[rev-vdW-DF2] 1T-PtTe2: unit-cell volume = 78.95 Å³, number of atoms in the cell = 3, volume per atom = 26.32 Å³
[r2SCAN-L] SrCa2PbTe3Se [Pm]: conventional cell volume (8 atoms) = 261.9 Å³
[SevenNet-0 (machine-learned potential)] rhombohedral HfZr2Nb2O10 [R-3m]: cell volume (hexagonal axes, 45 atoms) = 493.3 Å³, volume per atom = 10.96 Å³
[hybrid DFT (HSE06)] Al2S2Se [I41md]: unit cell volume (20 atoms) = 493.4 Å³
[r2SCAN+rVV10] rhombohedral Pb2CdSn2S5 [R-3m]: cell volume (hexagonal axes) = 724.0 Å³, number of atoms in the cell = 30
[r2SCAN+rVV10] orthorhombic Cs2Rb2NiPdSe4 [Pmm2]: volume of the conventional unit cell (Z = 1) = 296.9 Å³
[DFT (r2SCAN)] tetragonal HfTiRu2 [P4/mmm]: cell volume V = 62.60 Å³, number of formula units Z = 1, volume per atom = 15.65 Å³
[DFT (r2SCAN)] orthorhombic RaAu2Br6 [Immm]: volume of the conventional unit cell = 596.6 Å³, number of formula units Z = 2